DFT results

Within BEEF-vdW, AgMnAuAsTe4 in #82 is found to have a mean density of states in a window of roughly ±0.2 eV centred on EF of 0.304 states/eV per atom, a spin polarization near EF of 72.22 % and a largest atomic spin magnetic moment of 3.988 μB.

NbVB2 in #26 was studied in PBEsol, where its mean density of states in a window of roughly ±0.2 eV centred on EF equals 0.264 states/eV per atom, its Hill shear modulus equals 216.3 GPa, its VRH Young's modulus equals 515.5 GPa, its Poisson's ratio (Voigt–Reuss–Hill average) equals 0.192, its longitudinal wave velocity of the polycrystalline aggregate equals 9.145 km/s and its polycrystalline shear wave velocity equals 5.648 km/s.

Hg5Se4Te in #71 was studied in SCAN (remark: doubtful), where its mean density of states in a window of roughly ±0.2 eV centred on EF equals 0.484 states/eV per atom.

Within PBEsol, AlHfBi in #129 (on the lattice of MgHfBi) is found to have a mean density of states in a window of roughly ±0.2 eV centred on EF of 0.406 states/eV per atom.